Simulation summary

| Compound | Symmetry | Functional | Result |
|---|---|---|---|
| hexagonal Mo2GeC | P6_3/mmc, hexagonal | r²SCAN | volume of the unit cell (8 atoms) 105.1 Å³; volume per atom 13.14 Å³ |
| orthorhombic Nb3Pd4Si4 | Immm, orthorhombic | PBEsol | volume of the unit cell 329.9 Å³; number of atoms in the cell 22 |